DFT results

Task: estimate the r2SCAN+rVV10 shifted to the HSE06 gap result for NbI2Br2 [#71].
Answer: calculated energy difference ΔE (absorption onset minus band gap) 0.28 eV, direct absorption onset at α = 10 μm⁻¹ 2.37 eV, α at 589 nm (direct transitions only) 0.90 per μm and theoretical maximum power conversion efficiency of a 0.5 μm thick solar cell from direct absorption 21.3 %

Task: estimate the r²SCAN result for Mg4Ag5Au [C2/m].
Answer: average volume of magnesium atoms by Bader partitioning 6.1 Å³, average volume of silver atoms by Bader partitioning 24.6 Å³ and average volume of gold atoms by Bader partitioning 29.7 Å³

Q: What does r²SCAN give for Sr2(SO3)(SO4) [#8] (300 K)?
A: The frequency below which phonons contribute 50% of κL in 100 nm grains is 50 1/cm and the frequency below which phonons contribute 90% of κL in 100 nm grains is 134 1/cm.

Q: What does PET-OMAD-S (machine-learned potential) give for Ni2In3 [#164] (+1% isotropic strain within the (11-20) plane)?
A: The strain-induced change in total energy is 1.922 meV/atom and the mean biaxial stress (tension positive) is 1.741 GPa.

Q: What does HSE06 give for a native lanthanum interstitial in monoclinic La2Ti2O7?
A: The E_ZPL (hole capture, initial charge +2) is 3.69 eV, the lattice reorganization energy λ (h⁺ capture, initial q = +2) is 1.07 eV, the avg. phonon energy (h⁺ capture at q = +2) is 75 meV, the lower bound on the electron–phonon coupling strength (Huang–Rhys S) for hole capture at defect charge +2 is 14.3, the classical hole capture barrier (q = +2) is 1.61 eV and the luminescence band maximum for radiative capture of a hole by the defect with charge +2 is 2.62 eV.

Q: What does r²SCAN give for the (101) surface of Co3Ga [P4/mmm]?
A: The E_surf is 2.26 J m-2.

Q: What does r²SCAN give for Ti2Nb3Cu2 [C2/m]?
A: The average partial charge on titanium by Bader partitioning is 1.04 e, the average partial charge on niobium by Bader partitioning is -0.10 e and the average partial charge on copper by Bader partitioning is -0.90 e.

Task: estimate the PET-OMAD-S (machine-learned potential) result for Ti2As [#139].
Answer: mean atomic volume 15.5 Å³ per atom